SrCu5 [F-43m] by DFT (PBEsol) => unit cell volume (24 atoms) 356.8 Å³, volume per atom 14.87 Å³
LiMgAlSe3 [Cm] by DFT (r2SCAN) => unit cell volume (Z = 2) 289.7 Å³, volume per atom 24.14 Å³
TaAlB [Cmcm] by MACE-MPA-0 (machine-learned potential) => unit-cell volume (Z = 4) 151.4 Å³
K3Li2HgF9 [P-3m1] by DFT (r2SCAN) => unit cell volume 209.1 Å³, number of formula units Z 1, volume per atom 13.94 Å³
InMnI3 [C2/m] by rev-vdW-DF2 => volume of the conventional unit cell 779.8 Å³, number of formula units Z 4, volume per atom 38.99 Å³
FeNbO2F4 [P21] by r2SCAN+U+rVV10 => cell volume V 211.7 Å³, number of formula units Z 2
PtIrSi [F-43m] by MACE-MPA-0 (machine-learned potential) => volume of the conventional unit cell (Z = 4) 182.7 Å³
In2TaAsO8 [Cmmm] by HISS => cell volume (Z = 2) 272.8 Å³
Sc3Hf2N4 [C2/m] by DFT (r2SCAN) => volume of the conventional unit cell (Z = 2) 230.4 Å³
ThCr2Si2-type LaCo2Si2 [I4/mmm] by PET-OMat-S (machine-learned potential) => unit cell volume (10 atoms) 161.3 Å³
Pb2SeS [P4/mmm] by SCAN => unit cell volume 110.8 Å³, number of formula units Z 1
Na2ZnCl4 [Cmmm] by PET-OMat-S (machine-learned potential) => volume of the conventional unit cell (Z = 2) 347.2 Å³
Ni2In [Fd-3m] by MS-PBEl => unit cell volume (24 atoms) 325.6 Å³
LiNO3 [R-3c] by DFT (r2SCAN) => volume of the unit cell (hexagonal axes) 279.2 Å³, number of formula units Z 6
Tl6Ti2O7 [R-3] by r2SCAN+rVV10 => unit-cell volume (hexagonal axes, 45 atoms) 824.8 Å³, volume per atom 18.33 Å³
Au2SnBi [R-3m] by DFT (r2SCAN) => cell volume V (hexagonal axes) 290.5 Å³, number of formula units Z 3
LaCoH6 [R-3m] by DFT (r2SCAN) => cell volume V (hexagonal axes, 24 atoms) 202.3 Å³, volume per atom 8.430 Å³
CdMnSe2 [Pm] by PBE+U => cell volume V (Z = 1) 113.5 Å³
Ti2CO2 [C2/m] by r2SCAN+rVV10 => unit cell volume 1603 Å³, number of formula units Z 32
Sn5O6 [P21/c] by r2SCAN+rVV10 => volume of the unit cell (22 atoms) 378.4 Å³
TaN [I41md] by SevenNet-0+D3(BJ) (machine-learned potential) => volume of the unit cell (8 atoms) 86.01 Å³
SnGeSe4 [P21/c] by MACE-MPA-0 (machine-learned potential) => unit cell volume (12 atoms) 329.1 Å³, volume per atom 27.42 Å³
CaCuAl6 [P4/mmm] by LAK => conventional cell volume (8 atoms) 150.7 Å³, volume per atom 18.84 Å³
SiGeO4 [P21212] by PET-OMat-S (machine-learned potential) => unit cell volume 104.2 Å³, number of atoms in the cell 12
ZrHfCN [P4/mmm] by DFT (PBEsol) => volume of the conventional unit cell (4 atoms) 48.06 Å³
InIrS [P21/c] by DFT (r2SCAN) => conventional cell volume 221.8 Å³, number of atoms in the cell 12
Lu2CrO6 [I-42m] by hybrid DFT (HSE06) => cell volume (18 atoms) 232.6 Å³
Hf2Zr2Si3GeO16 [P-4m2] by SevenNet-0 (machine-learned potential) => volume of the unit cell 273.0 Å³, number of atoms in the cell 24
RbKCd2As2 [C2/m] by PET-OMAD-S (machine-learned potential) => volume of the unit cell (12 atoms) 366.0 Å³
MgCdSSe [Pmm2] by PET-OMAD-S (machine-learned potential) => cell volume 101.2 Å³, number of formula units Z 1
Sr2LaI7 [P21/m] by r2SCAN+rVV10 => cell volume 903.0 Å³, number of atoms in the cell 20
Fe5Ge [P-3m1] by BEEF-vdW => volume of the conventional unit cell 71.51 Å³, number of formula units Z 1, volume per atom 11.92 Å³